Simulation summary

InCuHf in No. 186 / SevenNet-l3i5 (machine-learned potential) (remark: doubtful: it relaxed to a cell whose proportions differ from the given one's by over 8%) / volume of the unit cell 111.6 Å³ / number of formula units Z 2
GaNi20Ge2B6 in No. 225 / r2SCAN / volume of the unit cell 1126 Å³ / number of formula units Z 4
tiemannite (mercury(II) selenide) / r2SCAN+rVV10 / volume of the unit cell (Z = 4) 232.0 Å³
NiSiAsP2 in Cm / r2SCAN / volume of the unit cell 163.2 Å³ / number of formula units Z 2 / volume per atom 16.32 Å³
rubidium cobalt trifluoride (RbCoF3) in No. 194 / r2SCAN / volume of the unit cell 435.0 Å³ / number of atoms in the cell 30
AlTiPt2 in No. 59 / r2SCAN / volume of the unit cell 119.8 Å³ / number of formula units Z 2
AlPd3Au3Pt in No. 15 / EAM (force field) / volume of the unit cell 502.7 Å³ / number of formula units Z 4
HgSn2Pb2Te5 in No. 8 / LDA / volume of the unit cell 611.5 Å³ / number of atoms in the cell 20
In4Se3S in P3m1 / optB88-vdW / volume of the unit cell 241.3 Å³ / number of formula units Z 1
Ti2C in P-3m1 / PBEsol / volume of the unit cell (Z = 1) 38.84 Å³
Mo4WFe5Sr10O30 in No. 2 / r2SCAN+U / volume of the unit cell 619.5 Å³ / number of atoms in the cell 50
SnZrBa2O6 in No. 225 / PBEsol / volume of the unit cell (40 atoms) 579.1 Å³
InAgZr in No. 189 / PET-MAD-S 1.6 (machine-learned potential) / volume of the unit cell 182.6 Å³ / number of formula units Z 3
Re2Ba3O9 in No. 166 / r2SCAN / volume of the unit cell (hexagonal axes, 42 atoms) 588.0 Å³
Ir4GeSi in No. 99 / HSE06 / volume of the unit cell 87.35 Å³ / number of formula units Z 1 / volume per atom 14.56 Å³
VAlMg2N4 in No. 82 / r2SCAN+rVV10 / volume of the unit cell 184.6 Å³ / number of atoms in the cell 16 / volume per atom 11.54 Å³